Ni2TaSi2 (I4/mmm) | MACE-MPA-0 (machine-learned potential) | GH 45.88 GPa | Young's modulus (Voigt–Reuss–Hill average) 126.0 GPa | C11 184.1 GPa | C12 164.6 GPa | C13 137.0 GPa | C33 251.7 GPa
Hg2Zn4S3Se3 (P3m1), -1% uniaxial strain along [0001] | Stillinger-Weber (force field) | energy difference ΔE with respect to the unstrained lattice 0.637 meV/atom | uniaxial stress σ (positive in tension) -0.880 GPa
Y3LaSb2Se2 (Pm), -1% biaxial strain in the (100) plane | PET-OMAD-S (machine-learned potential) | lowest optical-branch frequency at the BZ center (negative for an imaginary mode) 62.26 cm-1
Mo2V3 (R-3m) | PBEsol | cell volume per atom 13.8 Å3/atom